Calculated properties

| Crystal | Symmetry | Functional | Result |
|---|---|---|---|
| ScIrPdSn | F-43m | DFT (r2SCAN) | interband part of Im ε(ω) at a photon energy of 0.5 eV 46; interband part of Im ε(ω) at a photon energy of 0.75 eV 59; interband part of Im ε(ω) at a photon energy of 1 eV 15; interband part of Im ε(ω) at a photon energy of 1.25 eV 6.1; interband part of Im ε(ω) at a photon energy of 1.5 eV 12; interband part of Im ε(ω) at a photon energy of 2 eV 12 |
| HfNiRhAu | Pmmm, no. 47 | DFT (r2SCAN) | interband part of Im ε(ω) at a photon energy of 3 eV 30; interband part of Im ε(ω) at a photon energy of 5 eV 6.9 |